Computed values

Rh2S2IBr (Cm, #8)
functional: r2SCAN+rVV10
unit-cell volume: 271.6 Å³
number of formula units Z: 2
volume per atom: 22.63 Å³

LuOBr (P4/nmm)
functional: HSEsol
unit-cell volume: 119.0 Å³
number of atoms in the cell: 6

SrMoNiP2 (I-4m2)
functional: DFT-r2SCAN
unit-cell volume: 185.8 Å³
number of formula units Z: 2
volume per atom: 18.58 Å³

C30H38N6O2 (P-1, #2)
functional: r2SCAN+rVV10
unit-cell volume: 674.9 Å³
number of atoms in the cell: 76

Tl2PaI4Br2 (C2/m, #12)
functional: r2SCAN+rVV10
unit-cell volume (18 atoms): 717.1 Å³

VNbC2 (R-3m)
functional: DFT-PBE
unit-cell volume (hexagonal axes, Z = 3): 123.1 Å³

Y3Ni2Ag3 (P-62m, #189)
functional: DFT-PBEsol
unit-cell volume (Z = 1): 156.6 Å³
volume per atom: 19.58 Å³

Ba2SnGeO6 (Fm-3m, #225)
functional: DFT-r2SCAN
unit-cell volume: 518.4 Å³
number of atoms in the cell: 40

CdPbSSe (R3m)
functional: DFT-HSE06
unit-cell volume (hexagonal axes, Z = 6): 763.9 Å³
volume per atom: 31.83 Å³

CuAg3O2 (R-3m, #166)
functional: DFT-PBEsol
unit-cell volume (hexagonal axes, 18 atoms): 289.8 Å³
volume per atom: 16.10 Å³

Au3SbBi2 (Cmcm)
functional: DFT-PBEsol
unit-cell volume (Z = 4): 584.0 Å³

Nb5Bi (Cmmm, #65)
functional: PET-MAD-S 1.6 (machine-learned potential)
unit-cell volume: 229.0 Å³
number of atoms in the cell: 12
volume per atom: 19.08 Å³

BaMgSb (P4/nmm, #129)
functional: r2SCAN+rVV10
unit-cell volume (6 atoms): 193.5 Å³

FeO (P2_1/c, #14)
functional: r2SCAN+U
unit-cell volume: 93.84 Å³
number of atoms in the cell: 8

InAl2Sb3 (P3m1)
functional: PET-OMAD-S (machine-learned potential)
unit-cell volume: 185.0 Å³
number of formula units Z: 1

D03 Fe3Ge
functional: DFT-r2SCAN
unit-cell volume: 190.4 Å³
number of atoms in the cell: 16

Sc2CoNiAl4 (Amm2, #38)
functional: DFT-r2SCAN
unit-cell volume (16 atoms): 251.8 Å³
volume per atom: 15.74 Å³

TlAgSe (P4/nmm, #129)
functional: DFT-PBEsol
unit-cell volume: 146.0 Å³
number of formula units Z: 2

SiS2 (R-3m, #166)
functional: vdW-DF-cx
unit-cell volume (hexagonal axes, 9 atoms): 164.5 Å³

In3Ga4NAs6 (Cm, #8)
functional: DFT-PBEsol
unit-cell volume: 640.5 Å³
number of formula units Z: 2

AlN
functional: MACE-MPA-0 (machine-learned potential)
unit-cell volume (4 atoms): 42.71 Å³

ScZn2Ge3 (R-3m, #166)
functional: DFT-r2SCAN
unit-cell volume (hexagonal axes): 706.7 Å³
number of atoms in the cell: 36
volume per atom: 19.63 Å³

Sc3TiO6 (P-62m, #189)
functional: WC
unit-cell volume (10 atoms): 139.5 Å³
volume per atom: 13.95 Å³

Mg2AgInS4 (I-42m, #121)
functional: DFT-r2SCAN
unit-cell volume: 377.7 Å³
number of atoms in the cell: 16